Simulation summary

barium nickel phosphide (BaNi<sub>2</sub>P<sub>2</sub>) (#139) by r²SCAN+rVV10 -> density 5.81 g/cm³, cohesive energy 4.72 eV/atom, states at Fermi level 0.66 per eV per atom
ordered AuBr<sub>0.75</sub>Cl<sub>0.25</sub> (#35) by hybrid DFT (HSE06) -> calculated least direct gap 2.60 eV